DFT results

Q: What does r2SCAN meta-GGA give for AlNb(PO4)2(SO4) (Cc)?
A: The vibrational entropy S_vib at T = 50 K is 20 J/(mol K), the vibrational entropy S_vib at T = 100 K is 66 J/(mol K), the vibrational entropy S_vib at T = 200 K is 170 J/(mol K), the vibrational entropy S_vib at T = 298 K is 262 J/(mol K), the vibrational entropy S_vib at T = 600 K is 483 J/(mol K) and the vibrational entropy S_vib at T = 1000 K is 677 J/(mol K).

Task: estimate the r2SCAN+rVV10 result for triclinic Ag2PTeSe4 (P1, #1).
Answer: E_hull 108 meV atom⁻¹, cohesive energy (E_coh) 2.92 eV atom⁻¹, DOS at EF 0.11 per eV per atom, bare linear specific-heat coefficient γb 2.08 mJ/(mol K²), density 5.77 g cm⁻³ and DFT+SOC formation energy -0.015 eV atom⁻¹

Q: What does r2SCAN meta-GGA give for hexagonal lithium peroxide (Li2O2) (P-6m2, #187)?
A: The vibrational entropy S_vib at T = 50 K is 1.6 J/(mol K), the vibrational entropy S_vib at T = 100 K is 9.2 J/(mol K), the vibrational entropy S_vib at T = 200 K is 35.6 J/(mol K), the vibrational entropy S_vib at T = 298 K is 61.2 J/(mol K), the vibrational entropy S_vib at T = 600 K is 119.6 J/(mol K) and the vibrational entropy S_vib at T = 1000 K is 167.6 J/(mol K).
In the lab, Li2O2 (P63/mmc) shows a standard entropy of 13.5 cal/(mol K) (298 K).

Task: estimate the r2SCAN meta-GGA result for Zr3Au2Al (P4/mmm).
Answer: E_hull 61 meV atom⁻¹, cohesive energy (E_coh) 5.11 eV atom⁻¹, DOS at EF 0.76 per eV per atom, bare linear specific-heat coefficient γb 10.68 mJ/(mol K²), density 9.94 g cm⁻³ and DFT+SOC formation energy -0.551 eV atom⁻¹

Q: What does PBEsol+DMFT give for cubic Laves phase ScNi2?
A: The linear specific heat coefficient γ is 5.001 mJ/(mol K²).

Q: What does r2SCAN meta-GGA give for SrRuGa3 (C2/m)?
A: The E_hull is 10 meV atom⁻¹, the cohesive energy (E_coh) is 3.81 eV atom⁻¹, the DOS at EF is 0.07 per eV per atom, the bare linear specific-heat coefficient γb is 0.85 mJ/(mol K²) and the density is 6.54 g cm⁻³.

Q: What does r2SCAN meta-GGA give for tetragonal VPt12Ga3 (P4/mmm, #123)?
A: The E_hull is 4 meV atom⁻¹, the cohesive energy (E_coh) is 5.58 eV atom⁻¹, the DOS at EF is 0.66 per eV per atom, the bare linear specific-heat coefficient γb is 25.1 mJ/(mol K²), the density is 18.13 g cm⁻³ and the DFT+SOC formation energy is -0.468 eV atom⁻¹.

Task: estimate the PBEsol+DMFT result for CoPtAs (F-43m) (on the lattice of CoNiAs).
Answer: linear specific heat coefficient γ 6.057 mJ/(mol K²)

Q: What does r2SCAN meta-GGA give for tetragonal TiNbPdAl (P4mm, #99)?
A: The E_hull is 60 meV atom⁻¹, the cohesive energy (E_coh) is 5.18 eV atom⁻¹, the DOS at EF is 0.40 per eV per atom, the bare linear specific-heat coefficient γb is 3.76 mJ/(mol K²) and the density is 7.10 g cm⁻³.

Q: What does PBEsol+DMFT give for orthorhombic nickel disulfide (NiS2) (Pnnm, #58)?
A: The linear specific heat coefficient γ is 10.944 mJ/(mol K²).

Q: What does r2SCAN+rVV10 give for orthorhombic La5In2Se2 (Cmce, #64)?
A: The E_hull is 85 meV atom⁻¹, the cohesive energy (E_coh) is 4.78 eV atom⁻¹, the DOS at EF is 0.84 per eV per atom, the bare linear specific-heat coefficient γb is 17.82 mJ/(mol K²) and the density is 6.65 g cm⁻³.

Task: estimate the r2SCAN meta-GGA result for Zn-substituted AgAl (5 of 10 Al sites).
Answer: volume change on formation from the elements -0.135 %, formation enthalpy -0.00163 eV/atom and energy above the convex hull of competing phases 0.026 eV/atom

Q: What does r2SCAN meta-GGA give for Rh5Ga4Al (P4/mmm)?
A: The E_hull is 1 meV atom⁻¹, the cohesive energy (E_coh) is 5.03 eV atom⁻¹, the DOS at EF is 0.27 per eV per atom, the bare linear specific-heat coefficient γb is 6.4 mJ/(mol K²) and the density is 10.11 g cm⁻³.

Task: estimate the r2SCAN meta-GGA result for trigonal La6Ir2Pt (P-31m, #162).
Answer: E_hull 34 meV atom⁻¹, cohesive energy (E_coh) 5.56 eV atom⁻¹, DOS at EF 0.76 per eV per atom, bare linear specific-heat coefficient γb 16.11 mJ/(mol K²), density 7.70 g cm⁻³ and DFT+SOC formation energy -0.701 eV atom⁻¹

Task: estimate the r2SCAN meta-GGA result for TiV2Ni9 (P4/mmm).
Answer: E_hull 55 meV atom⁻¹, cohesive energy (E_coh) 4.91 eV atom⁻¹, DOS at EF 0.77 per eV per atom, bare linear specific-heat coefficient γb 21.7 mJ/(mol K²) and density 8.42 g cm⁻³

Task: estimate the r2SCAN meta-GGA result for monoclinic Mg8PdZn2 (C2/m, #12).
Answer: E_hull 31 meV atom⁻¹, cohesive energy (E_coh) 2.06 eV atom⁻¹, DOS at EF 0.27 per eV per atom, bare linear specific-heat coefficient γb 7.0 mJ/(mol K²) and density 3.36 g cm⁻³

Q: What does PBEsol+DMFT give for the (110) surface plane of rutile molybdenum dioxide (MoO2) (6.9 Å thick layer)?
A: The linear specific heat coefficient γ is 5.031 mJ/(mol K²).

Task: estimate the r2SCAN meta-GGA result for tetragonal ZrRu5Al4 (P4/mmm, #123).
Answer: E_hull 45 meV atom⁻¹, cohesive energy (E_coh) 5.84 eV atom⁻¹, DOS at EF 0.75 per eV per atom, bare linear specific-heat coefficient γb 17.6 mJ/(mol K²) and density 8.29 g cm⁻³

Task: estimate the DFT (PBEsol) result for scheelite-type YVO4 (I41/a).
Answer: average linear CTE at 300 K 6.524 ×10⁻⁶ K⁻¹, macroscopic Grüneisen parameter at 300 K 1.129, isobaric heat capacity at 300 K 112.26 J/(mol K) and third-law entropy at 298.15 K 109.32 J/(mol K)
When YVO4 (I41/amd) is measured, the linear thermal expansion coefficient is 7.3 10⁻⁶/K. When YVO4 (zircon, I41/amd) is measured, the heat capacity is 115 J/(mol K) (298 K).

Task: estimate the PBEsol+DMFT result for Sr2RhFeSi2 (P-4m2).
Answer: linear specific heat coefficient γ 15.384 mJ/(mol K²)

Q: What does r2SCAN+rVV10 give for triclinic C16H18Cs2N4O12V2 (P-1, #2)?
A: The vibrational entropy S_vib at T = 50 K is 103 J/(mol K), the vibrational entropy S_vib at T = 100 K is 248 J/(mol K), the vibrational entropy S_vib at T = 200 K is 502 J/(mol K), the vibrational entropy S_vib at T = 298 K is 713 J/(mol K), the vibrational entropy S_vib at T = 600 K is 1253 J/(mol K) and the vibrational entropy S_vib at T = 1000 K is 1771 J/(mol K).

Task: estimate the r2SCAN meta-GGA result for tetragonal HfNbCu2Sn4 (P4mm, #99).
Answer: E_hull 56 meV atom⁻¹, cohesive energy (E_coh) 4.31 eV atom⁻¹, DOS at EF 0.23 per eV per atom, bare linear specific-heat coefficient γb 4.32 mJ/(mol K²), density 9.45 g cm⁻³ and DFT+SOC formation energy -0.101 eV atom⁻¹

Task: estimate the r2SCAN meta-GGA result for orthorhombic ordered Ge0.5Si0.5O2 (C2221, #20).
Answer: average linear CTE at 300 K 13.70 ×10⁻⁶ K⁻¹, macroscopic Grüneisen parameter at 300 K 0.419, isobaric heat capacity at 300 K 48.48 J/(mol K) and third-law entropy at 298.15 K 50.61 J/(mol K)

Q: What does PBEsol+DMFT give for monoclinic VSnSe2Te2 (P2/m, #10) (remark: not the ground state)?
A: The linear specific heat coefficient γ is 19.956 mJ/(mol K²).